{"formula": "spinel MgGa2O4", "sg": "Fd-3m", "xc": "r2SCAN, quasi-harmonic to first order, at constant pressure, with the electrons' part, if any", "heat capacity at constant pressure at room temperature (r2SCAN) [J/(mol K)]": 130.2}
{"formula": "Fe4CoGa2", "sg": "R-3m", "xc": "r2SCAN, quasi-harmonic to first order, at constant pressure, with the electrons' part, if any", "heat capacity at constant pressure at room temperature (r2SCAN) [J/(mol K)]": 169.4}
{"formula": "NbPd2", "sg": "Immm", "xc": "r2SCAN, quasi-harmonic to first order, at constant pressure, with the electrons' part, if any", "heat capacity at constant pressure at room temperature (r2SCAN) [J/(mol K)]": 74.1}
{"formula": "Sr6Mg23", "sg": "Fm-3m", "xc": "r2SCAN, quasi-harmonic to first order, at constant pressure, with the electrons' part, if any", "heat capacity at constant pressure at room temperature (r2SCAN) [J/(mol K)]": 716}